{"compound": "Hf2SbZr", "space_group": "Cmcm", "method": "Ziman's formula (on r2SCAN's electron-phonon coupling, with PBEsol's spin-orbit correction)", "relative temperature coefficient of the electron-phonon resistivity, d(ln ρ)/dT, at 300 K [% per K]": 0.348}